compound, symmetry, method, result
Sr₇Sn₂₃Sb₂O₃₂, "P1, no. 1", hybrid DFT (HSE06), cell volume V (64 atoms) 1217 Å³; volume per atom 19.01 Å³
CoPd, P4/mmm, DFT (PBEsol), cell volume (2 atoms) 25.32 Å³
C₄H₁₀Cu₂I₂N₂, "C2/c, no. 15", r2SCAN+rVV10, unit cell volume 914.4 Å³; number of atoms in the cell 80
Rh7Al, Fm-3m, PET-MAD-S 1.6 (machine-learned potential), unit cell volume 435.8 Å³; number of atoms in the cell 32
rutile tin dioxide, "P4₂/mnm, no. 136", PET-OMAD-S (machine-learned potential), cell volume (6 atoms) 73.08 Å³
In₃AlSb₄, "Pm, no. 6", BEEF-vdW, conventional cell volume (8 atoms) 284.4 Å³; volume per atom 35.55 Å³
BiAlF₆, "R3̄, no. 148", optB88-vdW, cell volume (hexagonal axes) 329.1 Å³; number of atoms in the cell 24
cristobalite-type aluminum phosphate, "I4̄, no. 82", hybrid DFT (HSE06), volume of the conventional unit cell 191.8 Å³; number of atoms in the cell 12
ZrTaTe4, P-3m1, r2SCAN+rVV10, conventional cell volume 173.1 Å³; number of atoms in the cell 6; volume per atom 28.85 Å³
Ti4NbZn, C2/m, DFT (r2SCAN), volume of the conventional unit cell 199.6 Å³; number of atoms in the cell 12; volume per atom 16.63 Å³
Al₂B₂SbP₃, "Fmm2, no. 42", DFT (PBEsol), volume of the conventional unit cell 553.1 Å³; number of formula units Z 4
BaMgZnGa₂, "F222, no. 22", MACE-MPA-0 (machine-learned potential), cell volume 1469 Å³; number of atoms in the cell 60
hexagonal tantalum disilicide, -, PET-OMAD-S (machine-learned potential), unit cell volume 128.8 Å³; number of formula units Z 3
TlAu₃O₆, "C2/m, no. 12", HSE06+D3, conventional cell volume 284.8 Å³; number of formula units Z 2
BeZn₃S₄, "Fmm2, no. 42", MACE-MPA-0 (machine-learned potential), unit cell volume (Z = 4) 595.8 Å³; volume per atom 18.62 Å³
NbV5C4, P4/m, DFT (PBEsol), unit cell volume 95.88 Å³; number of atoms in the cell 10